Computed values

| Formula | Symmetry | Theory | Static dielectric constant κ | measured |
|---|---|---|---|---|
| NiWO4 | P-1 | r2SCAN+U, with HSE06's ε∞ | 15 | NiWO4 (P2/c): static permittivity = 13.6 (298 K, epsilon22 component, 5-500 kHz) |